BiY2O5 [P2_1/c, #14] was studied in HSE06, where its calculated band gap equals 0.00 eV. IrNb3P6O24 [R3, #146] was studied in HSE06, where its calculated band gap equals 2.36 eV. GeSiS4 [I-4, #82] was studied in HSE06, where its calculated band gap equals 3.58 eV. Within HSE06, Co4MnAlGa2 [P4/mmm] is found to have a calculated band gap of 0.00 eV. Within HSE06, RaMg2OsH8 [P42/mmc] is found to have a calculated band gap of 3.31 eV. Within r2SCAN+rVV10, UMnCsS3 [Cmcm, #63] is found to have a calculated band gap of 0.00 eV. Y5HfRh6 [Immm] was studied in r2SCAN, where its calculated band gap equals 0.00 eV. Ga4Co4TaTi3 [Pmm2, #25] was studied in PBEsol, where its calculated band gap equals 0.00 eV. Cs2TeAt6 [I4/mmm, #139] was studied in HSE06, where its calculated band gap equals 1.48 eV. Sn2SSe3 [Pmm2, #25] was studied in LDA, where its calculated band gap equals 0.00 eV. B2Al4P3As3 [P3m1, #156] was studied in mBEEF, where its calculated band gap equals 0.76 eV. Within r2SCAN, AlSb2Se2Cl4 [P-1] is found to have a calculated band gap of 1.35 eV. RbV3F9 [P6/mmm] was studied in HSE06, where its calculated band gap equals 0.00 eV. Ga4NP3 [P3m1, #156] ([1-100] axis strained uniaxially by +2%) was studied in r2SCAN, where its calculated band gap equals 0.00 eV. Mn2LaSb2 [P-3m1, #164] was studied in r2SCAN, where its calculated band gap equals 0.00 eV. Within HSE06, NbTa2Te4Se2 [P3m1, #156] is found to have a calculated band gap of 0.00 eV. tetragonal strontium molybdate(VI) was studied in HSE06, where its calculated band gap equals 5.41 eV. Within HSE12s, K2HSBr (010) [P2_1/m, #11] (film thickness 12.0 Å) is found to have a calculated band gap of 4.07 eV. Within r2SCAN+rVV10, NaKRbBP2 [C2/m, #12] is found to have a calculated band gap of 2.16 eV. CrCoLi4O6 [C2, #5] was studied in r2SCAN+U, where its calculated band gap equals 0.71 eV. Within PBEsol, Pt2SeS [Fmmm, #69] is found to have a calculated band gap of 0.17 eV. Within HSE06, MnCaF6 [Fm-3m, #225] is found to have a calculated band gap of 5.39 eV. InGa5As6 [P31m] was studied in HSE06, where its calculated band gap equals 1.10 eV. Within HSE06, Al4CuCo3 (110) [P2/m, #10] (film thickness 6.9 Å) is found to have a calculated band gap of 0.00 eV.